Computed values

We ran DFT (r2SCAN) on Ti3HgC2 (P63/mmc, no. 194) and found that its cell volume (Z = 2) is 158.3 Å³. When LiPtIn2 (Fm-3m, no. 225) is calculated with optB86b-vdW, the volume of the conventional unit cell (16 atoms) is 284.5 Å³. When Sn2NbTe6 (P2, no. 3) is calculated with r²SCAN+rVV10, the volume of the conventional unit cell (18 atoms) is 552.6 Å³. When MgCdCu2O4 (Pm, no. 6) is calculated with DFT-PBE, the conventional cell volume is 103.6 Å³, the number of formula units Z is 1 and the volume per atom is 12.95 Å³. We ran PET-OMat-S (machine-learned potential) on MgCdHg3Te5 (R3m, no. 160) and found that its unit cell volume (hexagonal axes) is 1091 Å³ and its number of formula units Z is 3. We ran r²SCAN+D3(BJ) on Cu2RhI6 (R-3) and found that its cell volume (hexagonal axes) is 793.8 Å³, its number of formula units Z is 3 and its volume per atom is 29.40 Å³. When HfZrSe2S4 (Pm, no. 6) is calculated with r²SCAN+rVV10, the unit cell volume is 172.8 Å³ and the number of formula units Z is 1. We ran WC on ScZn2 (P-3m1, no. 164) and found that its cell volume V is 96.06 Å³ and its number of atoms in the cell is 6. When SbICl2 (Pnma) is calculated with HSE06+D3, the volume of the unit cell (16 atoms) is 505.4 Å³. We ran DFT-PBE on TaTi (Pm-3m, no. 221) and found that its unit cell volume (Z = 1) is 35.08 Å³. We ran DFT (r2SCAN) on Na2RuTaO6 (Fm-3m, no. 225) and found that its volume of the unit cell is 468.0 Å³, its number of formula units Z is 4 and its volume per atom is 11.70 Å³. When AlNbO4 (Cmmm) is calculated with DFT (r2SCAN), the unit cell volume (12 atoms) is 123.8 Å³.